DFT results

## TiP2 (Pnma)
derived from the RPA on formation and cohesion (on PBEsol's orbitals) results
compound formation energy per phosphorus atom in the random phase approximation: -1.26 eV